formula & symmetry & functional & remark & result \\
\hline
rhombohedral LiFeHfTiO₆ & R3 & r²SCAN+rVV10 & another spin order may be lower & magnetic moment 5.0 μB per formula unit \\
cubic Rb₂ZrBr₆ & Fm3̄m & r²SCAN+rVV10 & - & net moment per formula unit 0.00 μB \\
triclinic niobium(V) chloride (NbCl₅) & P1̄ & DFT-r2SCAN & - & net moment 0.00 μB per formula unit \\
K3PtH6 & Fm-3m & DFT-r2SCAN & - & total magnetic moment 0.00 μB/formula unit \\